Simulation summary

[DFT-r2SCAN] Mn₂EuP₂ (#164): reflectivity at 450 nm = 36 %, reflectivity at 550 nm = 33 %, reflectivity at 633 nm = 34 %, reflectivity at 650 nm = 35 %
[MS-B86bl] Al₄GaSc₃N₈ (#8), +2% biaxial strain in the (010) plane, other dimensions held: harmonic average of the effective mass of holes over crystal directions = 1.216 m_e